According to r2SCAN, PdPtAgBi (F-43m, #216) has a wavelength of the reflectance dip of 710 nm and a reflectance at the local minimum of the reflection spectrum of 37 %.